HSE06 predicts that substitutional W on the Si site in 4H-SiC (P6_3mc) (2a (0, 0, 0)) has an E_ZPL (hole capture, initial charge 0) of 1.66 eV, a Franck–Condon relaxation energy on hole trapping by the 0 charge state of 0.35 eV, a mean phonon energy ħω for hole capture at q = 0 of 91 meV, a lower bound on the HR factor for hole capture at charge 0 of 3.8, a photoluminescence peak energy for radiative recombination of a valence-band hole with the defect in charge state 0 of 1.31 eV and a FWHM at 300 K of the luminescence from hole capture by a centre of charge 0 of 0.43 eV.

r2SCAN predicts that CaPd6In (P-6m2) has a mean Bader basin volume V_Bader of Ca of 11.2 Å³, a mean Bader basin volume V_Bader of Pd of 17.6 Å³ and a mean Bader basin volume V_Bader of In of 15.3 Å³.

r2SCAN predicts that CaReN2 (P4/mmm) has a N_3d(EF) of Ca in states/(eV·Ca atom) of 0.077, a N_5d(EF) of Re in states/(eV·Re atom) of 0.61 and a N_2p(EF) of N in states/(eV·N atom) of 0.13.

r2SCAN+rVV10 gives Ca3ScTe4 (Cmmm) a magnitude of the Sc spin magnetic moment with spin-orbit coupling of 0.24 Bohr magnetons and a net μ_spin (SOC) of 0.41 μB per formula unit.

r2SCAN predicts that Cu13Au2 (P-1) has a Drude plasma energy ħΩ_p of 7.23 eV, a root mean square (RMS) electron velocity on the Fermi surface of 9.30 ×10⁵ m/s, a ρ0λ product of 9.22 ×10⁻¹⁶ Ω m², a minimum plasma energy ħω_p of 6.85 eV, a maximum Drude plasma frequency of 7.69 eV and a resistivity × MFP along the best axis of 8.43 ×10⁻¹⁶ Ω m².

r2SCAN+rVV10 gives C2/m NbSb2(10-1) on Pm-3m ZrIr3(111) a work of separation per unit area of 2.55 J/m^2, a shortest film–substrate distance of 2.53 Å and a contact potential of 0.0610 eV.

r2SCAN predicts that the (102) surface of HfTiRu2 (P4/mmm) has an E_surf of 2.63 J/m^2.

r2SCAN+D3(BJ)-ATM gives the HfZr2Ag(110) surface (P4/mmm) (slab thickness = 6.7 Å) an average DOS within approximately ±0.2 eV of the Fermi level of 1.374 states/eV per atom.